DFT (r2SCAN) gives Hf$_{2}$FeZn (P4/mmm) a lightness in the CIE L*a*b* color space of 73, an a* (CIELAB colour) of 2, a colour coordinate b* of -3 and a chroma (C*$_{ab}$) of 4. DFT (r2SCAN) predicts that Ca$_{2}$Cu$_{3}$Ge$_{2}$ (C2/m) has a lightness in the CIE L*a*b* color space of 80, an a* (CIELAB colour) of -2, a colour coordinate b* of 5 and a chroma (C*$_{ab}$) of 5. DFT (r2SCAN) predicts that La$_{5}$Pt$_{5}$Au$_{2}$ (C2/m) has a lightness in the CIE L*a*b* color space of 71, an a* (CIELAB colour) of 2, a colour coordinate b* of -1 and a chroma (C*$_{ab}$) of 2. DFT (r2SCAN) predicts that CaLaAg4Si4 (P4/mmm) has a lightness in the CIE L*a*b* color space of 72, an a* (CIELAB colour) of 2, a colour coordinate b* of -1 and a chroma (C*$_{ab}$) of 2. DFT (r2SCAN) gives CaAgIn (Imm2) a lightness in the CIE L*a*b* color space of 84, an a* (CIELAB colour) of 0.00, a colour coordinate b* of 2 and a chroma (C*$_{ab}$) of 2. DFT (r2SCAN) predicts that HfTi$_{2}$Se (Cmcm) has a lightness in the CIE L*a*b* color space of 77, an a* (CIELAB colour) of 2, a colour coordinate b* of 3 and a chroma (C*$_{ab}$) of 4. DFT (r2SCAN) predicts that Ag$_{6}$ZnAl$_{5}$ (C2/m) has a lightness in the CIE L*a*b* color space of 89, an a* (CIELAB colour) of 0.00, a colour coordinate b* of 2 and a chroma (C*$_{ab}$) of 2. DFT (r2SCAN) predicts that CrFe$_{2}$Ru (P4/mmm) has a lightness in the CIE L*a*b* color space of 83, an a* (CIELAB colour) of 2, a colour coordinate b* of -2 and a chroma (C*$_{ab}$) of 2. DFT (r2SCAN) gives Zr$_{3}$Rh$_{5}$ (Cmmm) a lightness in the CIE L*a*b* color space of 77, an a* (CIELAB colour) of 2, a colour coordinate b* of 0.00 and a chroma (C*$_{ab}$) of 2. DFT (r2SCAN) gives Y$_{6}$C$_{2}$NTe$_{3}$ (C2/m) a lightness in the CIE L*a*b* color space of 65, an a* (CIELAB colour) of -3, a colour coordinate b* of 10 and a chroma (C*$_{ab}$) of 10. DFT (r2SCAN) gives Rh6Zn5Si (Immm) a lightness in the CIE L*a*b* color space of 76, an a* (CIELAB colour) of -2, a colour coordinate b* of -1 and a chroma (C*$_{ab}$) of 2. DFT (r2SCAN) predicts that trinickel boride (Pnma) has a lightness in the CIE L*a*b* color space of 82, an a* (CIELAB colour) of -1, a colour coordinate b* of 9 and a chroma (C*$_{ab}$) of 9. DFT (r2SCAN) gives Li$_{2}$NiSi$_{3}$ (P6$_{3}$/mmc) a lightness in the CIE L*a*b* color space of 81, an a* (CIELAB colour) of 2, a colour coordinate b* of 2 and a chroma (C*$_{ab}$) of 3. DFT (r2SCAN) predicts that LaScZn$_{2}$ (P4/mmm) has a lightness in the CIE L*a*b* color space of 80, an a* (CIELAB colour) of -1, a colour coordinate b* of -5 and a chroma (C*$_{ab}$) of 5. DFT (r2SCAN) gives NiAuSn (F-43m) a lightness in the CIE L*a*b* color space of 80, an a* (CIELAB colour) of 1, a colour coordinate b* of -2 and a chroma (C*$_{ab}$) of 2. DFT (r2SCAN) gives Hf$_{2}$Rh$_{3}$Zn (P-3m1) a lightness in the CIE L*a*b* color space of 69, an a* (CIELAB colour) of 4, a colour coordinate b* of 0.00 and a chroma (C*$_{ab}$) of 4.